Crystal & Space group & Method & Energy above the ground-state hull [meV/atom] & Cohesive energy [eV per atom] & Density of states at the Fermi level [per eV per atom] & Bare linear specific-heat coefficient γ$_b$ [mJ/(mol K²)] & Density [g/cm3] & Formation enthalpy with spin-orbit coupling [eV per atom] \\
\hline
Pd-Pt-Bi compound Pd$_2$PtBi & P4/mmm, No. 123 & DFT (r2SCAN) & 67 & 4.18 & 0.87 & 8.20 & 14.73 & -0.065 \\